Ca2ScWO6 (space group P21/c) | r2SCAN+U shifted to the HSE06 gap | calculated absorption onset relative to the band gap 0.64 eV | direct optical absorption onset E_onset at 10 μm⁻¹ 1.80 eV | α at 589 nm (direct transitions only) 1.8 per μm | ideal solar conversion efficiency of a 0.5 micron thick PV cell without phonon-assisted absorption 9.8 %
Ge(TeO3)2 (space group P21/c), Sb at the Ge position | r2SCAN with HSE06 band edges | zero-phonon line energy E_ZPL for capture of a hole by the defect with charge -1 3.54 eV | structural relaxation energy after a defect of charge -1 captures a hole 1.50 eV | mean phonon energy ħω for hole capture at q = -1 42 meV | classical barrier for nonradiative hole capture in charge state -1 0.69 eV | PL peak position for radiative hole capture by the -1 charge state 2.04 eV | full width at half maximum of the emission band at 300 K for hole capture at charge -1 0.72 eV
MgZnSnO4 (space group Imma) | the study of doping limits (r2SCAN, against HSE06's band edges) | n-type dopability limit below the conduction-band minimum (CBM) -0.29 eV | p-type doping limit above the VBM 1.77 eV
La3Ni4Si2 (space group C2/m) | r2SCAN | ħω_p (intraband, unscreened) 2.70 eV | smallest principal value of unscreened ħω_p 1.82 eV | position of the lowest plasmon resonance 13.24 eV | LSPR quality factor −ε′/ε″ (λ = 633 nm) 0.04 | solar absorptance αs (opaque) 44 % | luminous transmittance T_lum for a 10 nm thin film 27 %
MnRh2Ga (space group Fm-3m) | MACE-MPA-0 (machine-learned potential) | lowest Γ-point phonon frequency excluding acoustic modes (imaginary reported as negative) 184.3 1/cm
RbZnPuSe3 (space group Cmcm) | r2SCAN+rVV10 shifted to the HSE06 gap | refractive index n along [100] at λ = 589 nm 2.51 | refractive index nb at 589 nm 2.21 | RI at 589 nm (along c) 2.42
Cs8P2S (space group Immm) | r2SCAN | r²SCAN energy gap without spin-orbit interaction 0.80 eV
Ba2IrO6 (space group P63mc) | r2SCAN | mean Ir spin magnetic moment including the spin polarization it induces 0.98 μ_B
La2Pt3Zn3 (space group Amm2) | LDA | ΔEf -0.66 eV per atom
BaPdSn (space group P21/c), (001) surface, ending in BaSn over Pd | r2SCAN | surface formation energy 0.90 J m-2
K4Y3ScSe8 (space group R-3m) | r2SCAN+rVV10 | density-of-states mass of conduction electrons 0.86 m₀ | Nc at 300 K 2e+19 cm⁻³ | splitting between the lowest and second-lowest conduction bands 0.04 eV | effective mass (holes) 0.69 m₀ | hole DOS effective mass 1.4 m₀ | 300 K effective density of valence-band states NV 4e+19 cm⁻³
NaAuF5 (space group P-1) | r2SCAN | number of electrons in occupied 5d states per Au atom 8.3 | occupied Au 5d band centre relative to the VBM -3.95 eV | number of electrons in occupied 2p states per F atom 5.5 | occupied F 2p band centre relative to the VBM -2.60 eV
MnVO(PO4) (space group P-1) | r2SCAN+U | average frequency weighted by the Mn partial VDOS 193 1/cm | average frequency weighted by the V partial VDOS 291 1/cm | average frequency weighted by the P partial VDOS 640 1/cm | average frequency weighted by the O partial VDOS 504 1/cm
Ba2YFeO5 (space group P21/c) | r2SCAN+U | magnetic moment per atom 0.00 Bohr magnetons per atom
BaNiTeO6 (space group P312) | r2SCAN+U | energy separation ΔE to the next valence band 0.09 eV
Nb3W2Mo2 (space group R-3m) | r2SCAN | ΔEf -0.09 eV per atom